Os$_3$Al [#225] by PET-OMat-S (machine-learned potential) -> volume of the unit cell 231.0 Å³, number of atoms in the cell 16
YTiO$_3$ [#194] by MACE-MPA-0 (machine-learned potential) -> volume of the unit cell 129.0 Å³, number of formula units Z 2
YScPd$_4$Cu$_2$ [#65] by DFT (PBEsol) -> volume of the unit cell 250.4 Å³, number of atoms in the cell 16
Pb$_2$TiSnO$_6$ [#123] by DFT (PBEsol) -> volume of the unit cell 128.0 Å³, number of formula units Z 1